Simulation summary

Crystal  Space group  Method  Net magnetic moment [μB/formula unit]
Br1 Cl1 Cu1  P2/m  rev-vdW-DF2  0.4